First-principles data

Ga2IBr (P-1); r²SCAN+D4; exfoliation energy normalised by in-plane area: 9.8 meV Å⁻²
TlLaBr6 (R3, #146); r²SCAN+rVV10; exfoliation energy normalised by in-plane area: 10.8 meV Å⁻²
NiRe2O8 (C2/m, #12); r²SCAN+U+rVV10; exfoliation energy normalised by in-plane area: 27.2 meV Å⁻²
AlAsO3 (R-3); r²SCAN+rVV10; exfoliation energy normalised by in-plane area: 15.5 meV Å⁻²
BeHCl (Cmc21, #36); r²SCAN+rVV10; exfoliation energy normalised by in-plane area: 12.2 meV Å⁻²; single-layer E_vac − E_VBM (E_vac − EF for a metal): 8.05 eV; total magnetic moment per area of an isolated single layer: 0 μB per nm²; computed offset of the lowest direct gap above the band gap Eg in a free-standing single layer: 0.14 eV; computed ΔEg (free-standing 1L − bulk): 0.24 eV
In2S3 (R3m, #160); optB86b-vdW; exfoliation energy normalised by in-plane area: 24.5 meV Å⁻²
Bi2Ge2PoTe4 (P3m1); vdW-DF-cx; exfoliation energy normalised by in-plane area: 25.3 meV Å⁻²
LaGdBr6 (R3); r²SCAN+rVV10; exfoliation energy normalised by in-plane area: 9.4 meV Å⁻²